magnesium orthovanadate (Mg3V2O8) (R-3m) was studied in r²SCAN, where its net magnetisation per formula unit equals 0.00 μ_B. Within PBE, silicon pyrophosphate (SiP2O7) (P63/mmc) is found to have a net magnetisation per formula unit of 0.00 μ_B. BaGaAlO4 (C2) was studied in HSE06, where its net magnetisation per formula unit equals 0.00 μ_B. Co3Ru2Cu2 (C2/m) was studied in HSE03 (remark: another spin order may be lower), where its net magnetisation per formula unit equals 7.66 μ_B. bismuth antimonide (BiSb) (R3m) was studied in r²SCAN+D4, where its net magnetisation per formula unit equals 0.00 μ_B. Within r²SCAN+rVV10, Sr2Mg2As3 (C2/m) is found to have a net magnetisation per formula unit of 0.00 μ_B. FePtNi2 (P4mm) was studied in WC (remark: another spin order may be lower), where its net magnetisation per formula unit equals 4.42 μ_B. Within LDA, NaErS2 (R-3m) (remark: other calculations of this phase find no net moment) is found to have a net magnetisation per formula unit of 3.00 μ_B. URu2Si2 (I4/mmm) was studied in vdW-DF2, where its net magnetisation per formula unit equals 2.31 μ_B. LiPt2Sn3 (P63/mmc) was studied in r²SCAN, where its net magnetisation per formula unit equals 0.00 μ_B. NaLiCO3 (P1) was studied in r²SCAN, where its net magnetisation per formula unit equals 0.00 μ_B. Fr2NaMo3F12 (R-3m) was studied in r²SCAN+U, where its net magnetisation per formula unit equals 9.0 μ_B. Within r²SCAN, TbPo (Fm-3m) (remark: other calculations of this phase find no net moment) is found to have a net magnetisation per formula unit of 5.77 μ_B. Within HSE06, Ca11Si6C6 (P21/c) is found to have a net magnetisation per formula unit of 0.00 μ_B. KTlO2 (R-3m) was studied in r²SCAN+rVV10, where its net magnetisation per formula unit equals 0.00 μ_B. SrGeSe2 (Pmc21) was studied in r²SCAN+rVV10, where its net magnetisation per formula unit equals 0.00 μ_B.